Calculated properties

We ran PBEsol on a (11-20) surface slab of BaAg2Al (about 11 Å thick, orientation given in the ordered crystal's axes, with gold in place of the outermost silver) and found that its E_vac − E_F is 3.34 eV. We ran r2SCAN on Sc5Ni2Cu (I4/mcm, tetragonal) and found that its resistivity × MFP, worst axis is 28.1 ×10⁻¹⁶ Ω m² and its charge-current spin polarization P_j is -2 %. We ran r2SCAN on Zr3Ni4Ge2Si2 (Immm, orthorhombic) (remark: metallic, and in good metals electrons carry most of the heat) and found that its Pugh's ratio B/G is 1.58, its longitudinal elastic wave velocity (v_l) is 6.58 km/s, its shear wave velocity is 3.85 km/s, its average acoustic velocity is 4.27 km/s, its Debye temperature is 522 K and its κ_min is 1.3 W/mK. When KNaOsO4 (I-4, tetragonal) is calculated with r2SCAN, the theoretical lowest direct bandgap is 1.67 eV and the theoretical fundamental gap including spin–orbit effects is 1.43 eV. When BaPt2Au3 (P6/mmm) is calculated with HSE06, the bulk modulus B_0 is 114 GPa. When the ZrNb2Tc(112) surface (Immm, orthorhombic) is calculated with r2SCAN, the surface formation energy is 2.28 J/m². We ran r2SCAN on the (331) surface of Heusler Pd2MnSb (Fm-3m) and found that its surface formation energy is 0.99 J/m². When Cs2TcBr2Cl4 (C2/m, monoclinic) is calculated with r2SCAN+rVV10 shifted to the HSE06 gap, the zero-frequency electronic refractive index is 1.94, the ε_∞ is 3.78, the 589 nm refractive index is 2.03, the static electronic birefringence is 0.095, the birefringence (λ = 589 nm) is 0.129 and the Abbe no. is 12. We ran r2SCAN+rVV10 on a self-trapped hole (STH) in Ge2P2S6 (Pc, monoclinic) and found that its self-trapping energy is 0.23 eV, its height of the level above the top of the valence band is 0.96 eV and its lattice distortion energy is 0.73 eV. We ran HSE06 with spin–orbit coupling on mobile electrons in LaYCu2O2Te2 (P4mm, tetragonal) and found that its thermopower at 900 K for a doping level of 1e+18 cm⁻³ is -658 μV/K, its thermopower at 900 K for a doping level of 1e+19 cm⁻³ is -460 μV/K, its thermopower at 900 K for a doping level of 1e+20 cm⁻³ is -264 μV/K and its thermopower at 900 K for a doping level of 1e+21 cm⁻³ is -108 μV/K. We ran r2SCAN on NaCm3SiS7 (P6_3, hexagonal) and found that its E_hull is 25 meV atom⁻¹, its energy of cohesion is 4.95 eV/atom, its mass density is 6.58 g/cm3, its total moment μ_tot is 0.00 μB per formula unit and its ΔE_f with SOC is -1.779 eV/atom. We ran r2SCAN shifted to the HSE06 gap on Cs8ZrMo6O24 (C2/m) and found that its direct optical absorption onset E_onset at 1 μm⁻¹ is 5.47 eV, its theoretical absorption onset energy minus bandgap is 0.01 eV, its direct optical absorption onset E_onset at 10 μm⁻¹ is 5.76 eV, its α_direct at λ = 589 nm is 0.00 per μm and its ideal solar cell efficiency for a 0.5 μm thick absorber with direct absorption only is 0.0 %. We ran MVS on Cs3SO4F (I4/mcm, tetragonal) (remark: doubtful) and found that its reciprocal of the direction-averaged inverse hole effective mass is 5.288 m_0. When Co2TiSi (Fm-3m) (double counting: fixed, bands: r2scan, kelvin: 600) is calculated with r2SCAN+DMFT at 600 K with a fixed double counting, the magnetic-ion contribution to the states at the poorer edge of the DMFT gap (0 if there is no gap or a wide band sets it) is 0.00 %. When the pyrite-type ZnS2(100) surface (top layer S, then Zn, from the bulk band edges) is calculated with HSE06, the surface IP is 5.69 eV. When mobile electrons in Ti7Sn3O20 (Cmmm, orthorhombic) is calculated with HSE06 with spin–orbit coupling, the peak thermoelectric power factor per relaxation time at 300 K is 5.3 ×10¹⁰ W/(m K² s), the peak thermoelectric power factor per relaxation time at 600 K is 12 ×10¹⁰ W/(m K² s) and the peak thermoelectric power factor per relaxation time at 900 K is 18 ×10¹⁰ W/(m K² s).